First-principles data

Calculations on HfZr₆Nb (Amm2) with r²SCAN yield a heat of formation of 0.1 eV/atom.
Calculations on Tl₃BiNp₂O₉ (P3̄m1) with HSE06 yield a theoretical band gap Eg of 2.6 eV.
With r²SCAN+U, we obtain for Mg(VO)₂(PO₄)₂ (P2₁/c) (temp. 300 K) a lattice contribution to the thermal conductivity along a within one grain of size 100 nm of 5.0 W m⁻¹ K⁻¹, a b-axis κph within one 100 nm crystallite of 3.7 W m⁻¹ K⁻¹ and a lattice thermal conductivity along the c axis within a single 100 nm grain of 3.4 W m⁻¹ K⁻¹.
With r²SCAN+rVV10, we obtain for antifluorite Rb2Se (Fm-3m) a 11 component of the elastic stiffness tensor in Voigt notation of 26.4 GPa, a 12 component of the elastic stiffness tensor in Voigt notation of 11.4 GPa and a 44 component of the elastic stiffness tensor in Voigt notation of 6.0 GPa.
Calculations on SrYAg₁₀ (Pmmm) with r²SCAN yield a N_4d(EF) of Sr in states/(eV·Sr atom) of 0.72, a N_4d(EF) of Y in states/(eV·Y atom) of 1.59 and a N_4d(EF) of Ag in states/(eV·Ag atom) of 0.065.
Calculations on Mn2SiO6 (Pnnm) with r²SCAN+U yield a mean atomic volume of 9 A^3/atom.
With r²SCAN+rVV10, we obtain for Hg₃In₂Se₆ (R3) an E above hull of 22 meV per atom, an E_coh of 2.59 eV/atom, a mass per unit volume of 6.83 g/cm³ and a formation energy E_f calculated with spin–orbit coupling (SOC) of -0.444 eV/atom.
With r²SCAN+rVV10 with HSE06 band edges, we obtain for a vertical MoS₂/SnS₂ heterostructure of monolayers (remark: this method failed a lab check: barrier for holes) a valence band step from the top layer to the bottom layer of -1.145 eV.